Task: estimate the DFT (r2SCAN) result for Mn₂Bi [Cmcm].
Answer: volume 22.4 Å³/atom

Q: What does DFT (PBEsol) give for a (1 3 1)-oriented surface of La₂CoCu₂ [Cmcm] (spin polarisation off)?
A: The surface energy per unit area is 0.91 J/m2.

Q: What does DFT (r2SCAN) give for Rh₅IrS₈ [F-43m]?
A: The bulk elastic modulus is 152 GPa.

Q: What does WC give for BeHgCdTe₃ [Imm2]?
A: The calculated direct gap E_g,dir is 0.492 eV.